Simulation summary

Within HSE12, VTe2 (No. 186) (remark: another spin order may be lower) is found to have a total spin moment per formula unit of 1.55 μB.
Sb2O2(SO4) (No. 15) was studied in hybrid DFT (HSE06), where its magnetic moment equals 0.00 μB/formula unit.
Within DFT (r2SCAN), FeCuPd8Pt (No. 8) (remark: another spin order may be lower) is found to have a net magnetic moment of 5.95 μB per formula unit.
Within DFT (r2SCAN), LiPbIrF6 (No. 82) is found to have a net moment of 0.00 μB/formula unit.